r²SCAN+rVV10 predicts that Ce3ScO4Br4 (Amm2) has an occupation n_2p per O atom of 4.7, a centroid of the occupied O 2p PDOS (E_VBM = 0) of -4.90 eV, an occupation n_4p per Br atom of 5.4 and a centroid of the occupied Br 4p PDOS (E_VBM = 0) of -4.33 eV. r²SCAN gives YGaO3 (R32) a me* of 0.38 m_0. r²SCAN+U predicts that SrCuF4 (I41/a) has a total magnetic moment per atom of 0.00 μB per atom. r²SCAN+U+rVV10 gives sodium hexachloromolybdate(III) (P-31c) a Weiss temperature θW of -0.26 K. r²SCAN gives Sc8MnZn2 (C2/m) a K0 of 62 GPa. r²SCAN predicts that Ni2RhZn2 (C2/m) has a nickel 3d density of states at the Fermi energy per eV per nickel atom of 0.99, a rhodium 4d density of states at the Fermi energy per eV per rhodium atom of 1.01 and a zinc 3d density of states at the Fermi energy per eV per zinc atom of 0.013. HSE predicts that Zn2AlTaN4 (I-4) has a total magnetic moment per atom of 0.00 μB per atom. r²SCAN+U predicts that colquiriite-type LiCaNiF6 (temp. 300 K) has an a-axis lattice thermal conductivity of 3.5 W/m-K, a lattice thermal conductivity along the b axis of 3.5 W/m-K and a κph ∥ c of 3.5 W/m-K. AM05 gives MgZnGa (F-43m) an average volume per atom of 18.7 Å³ per atom. r²SCAN gives BaAg2SnS4 (I222) a pressure shift rate of the highest-frequency vibrational mode of 6.6 cm-1/GPa, a −∂ln ν/∂ln V for the topmost phonon mode of 0.67, a lowest mode gamma of vibrations at 50 cm-1 or higher of -1.9 and an elastic bulk modulus of 35 GPa. PET-MAD-S 1.6 (machine-learned potential) predicts that Nb6MoSn (Pm-3) has a lowest optical phonon frequency at Γ (imaginary shown as negative) of 103.0 cm^-1. r²SCAN predicts that Li2Mn2GaTe5 (P1) has an energy relative to competing phases of 70 meV atom⁻¹. r²SCAN+U gives orthorhombic langbeinite-type K2Co2(SO4)3 an average volume per atom of 12.9 Å³ per atom. r²SCAN shifted to the HSE06 gap predicts that Cs2Sn2Ge2O7 (P-3m1) has a RI at 589 nm (polarization ⊥ c) of 1.99 and a nc(589 nm) of 1.87. r²SCAN+rVV10 gives Zn (0001) bonded to zircon-structured HfSiO4 (100) (remark: this method failed a lab check: a work of adhesion's change between two substrates) a W_sep of 0.53 J/m2, a metal–substrate work of adhesion Wa (not exceeding 2σ_metal) of 0.53 J/m2 and a contact angle of 95 degrees. HSE predicts that PbHgI2 (R3m) has a calculated minimum vertical gap between the valence and conduction bands of 2.32 eV, a calculated energy gap including spin-orbit interaction of 1.57 eV and a calculated smallest direct gap including spin–orbit coupling (SOC) of 1.57 eV.